Simulation summary

Compound  Space group  Theory  Result
Sr2IrNbO6  Fm-3m, No. 225  r2SCAN meta-GGA  E_hull 13 meV atom⁻¹; crystal binding energy relative to isolated atoms 6.03 eV atom⁻¹; density ρ 7.28 g/cc; spin-orbit-corrected formation energy per atom -2.615 eV atom⁻¹
NiIr2F8  C2/m  r²SCAN+U  E_hull 181 meV atom⁻¹; density ρ 7.66 g/cc; spin-orbit-corrected formation energy per atom -1.620 eV atom⁻¹
Zr3O3N2  Cmcm, No. 63  r2SCAN meta-GGA  E_hull 7 meV atom⁻¹; crystal binding energy relative to isolated atoms 7.30 eV atom⁻¹; density ρ 5.06 g/cc
SrMn4O8  C2/m  r²SCAN+U  E_hull 28 meV atom⁻¹; density ρ 3.99 g/cc